Simulation summary

Ru4MoSc3 [R-3m, rhombohedral] / r2SCAN meta-GGA / volume per atom 16 Å3/atom
HfAgAu [I4mm] / r2SCAN meta-GGA / DOS at the Fermi level 0.29 per eV per atom
Al2ZnTa [I-4m2, tetragonal], keeping the WZnAl2 lattice / HSE06 hybrid DFT / theoretical Eg 0.0 eV
ordered Hf2In0.5Ga0.5N [Pmmn, orthorhombic] / r2SCAN meta-GGA / bulk modulus 163 GPa
Cu3Tm2KSe5 [Cmcm, orthorhombic] / r2SCAN meta-GGA / elastic tensor component C11 117 GPa / elastic tensor component C12 40.8 GPa / elastic tensor component C13 16.9 GPa / elastic tensor component C22 85.8 GPa / elastic tensor component C23 25.0 GPa / elastic tensor component C33 105 GPa
spinel In2ZnO4 / HSE06 hybrid DFT / theoretical Eg 3.0 eV
ZnRh2Ru [I-4m2, tetragonal] / LAK (remark: doubtful: it includes the strain energy of another functional's geometry) / ΔHf 0.0 eV per atom
ThP2S6 [P42/m, tetragonal] / HSE06 hybrid DFT / theoretical smallest direct gap 3.60 eV / ρ_calc 3.27 g cm⁻³ / formation energy ΔEcp relative to the most competing phases -26 meV per atom
Tb2O2S [P-3m1, trigonal], electrons / HSE06 hybrid DFT / Seebeck coefficient S at room temperature and doping concentration 1e+18 cm⁻³ -492 μV/K / Seebeck coefficient S at room temperature and doping concentration 1e+19 cm⁻³ -297 μV/K / Seebeck coefficient S at room temperature and doping concentration 1e+20 cm⁻³ -123 μV/K / Seebeck coefficient S at room temperature and doping concentration 1e+21 cm⁻³ -38 μV/K
NaPuO(AsO4) [C2/c] / r2SCAN+U / zz component of the Na electric-field-gradient tensor in its principal axis system -1.58 ×10²¹ V/m² / asymmetry parameter of the electric field gradient at Na 0.56 / modulus of the sodium nuclear quadrupole coupling e²Qq/h 3.98 MHz / highest-frequency Na NQR line 2.09 MHz / zz component of the As electric-field-gradient tensor in its principal axis system -1.39 ×10²¹ V/m² / asymmetry parameter of the electric field gradient at As 0.60
IrAgO4 [P-1, triclinic] / r2SCAN meta-GGA / elastic tensor component C11 115 GPa / elastic tensor component C12 92.7 GPa / elastic tensor component C13 69.8 GPa / elastic tensor component C22 248 GPa / elastic tensor component C23 83.3 GPa / elastic tensor component C33 127 GPa
CuAuMg4 [I422, tetragonal] / r2SCAN meta-GGA / out-of-plane (c-axis) ρλ product 12.05 10⁻¹⁶ Ω m²